First-principles data

CuMnO2 [C2/m] was studied in r2SCAN+rVV10, where its total magnetic moment equals 0.00 μB/formula unit.

Within r2SCANh, Cr11Si24Te [F222, #22] is found to have a total magnetic moment of 0.00 μB/formula unit.

Within optB88-vdW, CrCuBaTe3 [P21/m, #11] (remark: other calculations of this phase find no net moment) is found to have a total magnetic moment of 3.0 μB/formula unit.

Within HSE06, Cu2SrO2 [I41/amd, #141] is found to have a total magnetic moment of 0.00 μB/formula unit.

Within r²SCAN, PuB6 [P4/mmm, #123] is found to have a total magnetic moment of 0.00 μB/formula unit.

PdEuKO3 [C2/m, #12] was studied in PBEsol, where its total magnetic moment equals 6.0 μB/formula unit.

Al3Mn4Ta [P4/mmm, #123] was studied in r²SCAN (remark: doubtful: the run may have ended in a false, metastable or unconverged electronic or spin state; another spin order may be lower), where its total magnetic moment equals 7.52 μB/formula unit.

Cd6(OH)S5Cl [P21/m] was studied in HSE06+D3, where its total magnetic moment equals 0.00 μB/formula unit.

HfBaTe3 [Pnma, #62] was studied in r2SCAN+rVV10, where its total magnetic moment equals 0.00 μB/formula unit.

Within r²SCAN, sillenite GaBi12O20 is found to have a total magnetic moment of 0.00 μB/formula unit.

Within r²SCAN, OsCo2Ge4Te2 [Pbca, #61] is found to have a total magnetic moment of 0.00 μB/formula unit.

CoO2H [Pnnm, #58] was studied in PBE, where its total magnetic moment equals 0.00 μB/formula unit.

Within LDA, MnFe2Si [Fm-3m] (remark: other calculations of this phase find no net moment) is found to have a total magnetic moment of 2.99 μB/formula unit.

Within r²SCAN, V3CrRu4 [Im-3m] is found to have a total magnetic moment of 4.51 μB/formula unit.

Within LDA, FeTlCs2F6 [Fm-3m, #225] (remark: other calculations of this phase find no net moment) is found to have a total magnetic moment of 4.99 μB/formula unit.

Within r²SCAN, Ce5Si3 [I4/mcm, #140] is found to have a total magnetic moment of 6.9 μB/formula unit.

Within r²SCAN, Zr2SeS2 [Cc, #9] is found to have a total magnetic moment of 0.00 μB/formula unit.

PdRb2I5 [P4/mmm, #123] was studied in r²SCAN, where its total magnetic moment equals 0.00 μB/formula unit.

Within r²SCAN, CoTcO3 [R3c] is found to have a total magnetic moment of 0.00 μB/formula unit.

Cs3LiAg2Bi2 [C2/m] was studied in r²SCAN, where its total magnetic moment equals 0.00 μB/formula unit.

SnNi2O4 [Fd-3m, #227] was studied in PBEsol (remark: other calculations of this phase find no net moment), where its total magnetic moment equals 4.00 μB/formula unit.

Ga2Cu5Cr [P4/mmm, #123] was studied in r²SCAN, where its total magnetic moment equals 0.00 μB/formula unit.

Within r²SCAN, NbV4Co [F-43m] (remark: another spin order may be lower) is found to have a total magnetic moment of 2.64 μB/formula unit.

Fe2ThSiC [Cmcm, #63] was studied in r²SCAN, where its total magnetic moment equals 0.00 μB/formula unit.

Within r²SCAN, PdPrSb [P-6m2, #187] (remark: 4f moments left out) is found to have a total magnetic moment of 0.00 μB/formula unit.

Within r2SCAN+rVV10, CdHg4Te4Se [I-4, #82] is found to have a total magnetic moment of 0.00 μB/formula unit.